orthorhombic ZrPtGe(100)/orthorhombic CaZrO3(001) contact
functional: r2SCAN+rVV10 with HSE06 band edges
remark: this method failed a lab check: a barrier's change between two metals on one substrate
electron barrier: 0.964 eV
hole barrier: 4.67 eV

Cu(111)/TiO2(101) (anatase type)
functional: r2SCAN+rVV10 with HSE06 band edges
electron barrier: 0.209 eV

B2 SmRh(110)/orthorhombic Ba3P4(010) contact
functional: r2SCAN+rVV10 with HSE06 band edges
remark: this method failed a lab check: a barrier's change between two metals on one substrate; 4f levels left out
electron barrier: 0.00716 eV
hole barrier: 1.06 eV

monolayer GaTe on Pt(100)
functional: r2SCAN+rVV10 with HSE06 band edges
remark: this method failed a lab check: a barrier's change between two contacts, against spectra
electron barrier: 0.95 eV
hole barrier: 1.173 eV

Ir(001)/Ga2O3(11−20) (corundum type)
functional: r2SCAN+rVV10 with HSE06 band edges
electron barrier: 0.93 eV
observed: Ir on Ga2O3 (β): Schottky barrier for electrons 1.29 eV (n-type, e-beam evaporated contact, ideality factor 1.45, I-V)

CsCl-type PrMg(110)/cubic Mg2Ge(111) contact
functional: r2SCAN+rVV10 with HSE06 band edges
remark: this method failed a lab check: a barrier's change between two metals on one substrate; 4f levels left out
electron barrier: 0.09 eV
hole barrier: 0.34 eV

VCoSi/O-terminated diamond(001) interface
functional: r2SCAN with HSE06 band edges
remark: this method failed its lab check
electron barrier: 3.71 eV
hole barrier: 1.59 eV

PdTe2 on 3C-SiC(001)
functional: r2SCAN with HSE06 band edges
remark: this method failed its lab check
electron barrier: 0.19 eV
hole barrier: 2.03 eV

MoSi2/ZnTe(001) interface
functional: r2SCAN with HSE06 band edges
remark: this method failed a lab check: a barrier's change between two contacts on one III–V crystal; this method failed a lab check: a barrier's change between two nitrides or other such compounds on Si or Ge
electron barrier: 1.13 eV
hole barrier: 0.83 eV

TaN(10-11) (P-6m2)/rhombohedral NaErS2(10-14) contact
functional: r2SCAN+rVV10 with HSE06 band edges
remark: this method failed a lab check: a barrier's change between two metals on one substrate; 4f levels left out
electron barrier: 0.40 eV
hole barrier: 2.74 eV

HfMo2/BP(001) interface
functional: r2SCAN with HSE06 band edges
remark: this method failed its lab check
electron barrier: 0.97 eV
hole barrier: 0.98 eV

bct In(101)/trigonal Hf2N2S(01-11) contact
functional: r2SCAN+rVV10 with HSE06 band edges
remark: this method failed a lab check: a barrier's change between two metals on one substrate
electron barrier: 0.268 eV
hole barrier: 1.48 eV

Sc5Si3/Si(001) interface
functional: r2SCAN with HSE06 band edges
electron barrier: 0.170 eV
hole barrier: 0.949 eV

face-centered cubic Au(111)/rhombohedral B6P(0001) contact, coincidence cell 3
functional: r2SCAN+rVV10 with HSE06 band edges
remark: this method failed a lab check: a barrier's change between two metals on one substrate
electron barrier: 1.44 eV
hole barrier: 1.76 eV

tetragonal ZrSiSe(001)/SiO2(110) (I-42d) contact
functional: r2SCAN+rVV10 with HSE06 band edges
remark: this method failed a lab check: a barrier's change between two metals on one substrate
electron barrier: 2.87 eV
hole barrier: 4.95 eV

cubic Nb3Al2C(100)/cubic ScN(100) contact
functional: r2SCAN+rVV10 with HSE06 band edges
remark: this method failed a lab check: a barrier's change between two metals on one substrate
electron barrier: 0.00216 eV
hole barrier: 0.921 eV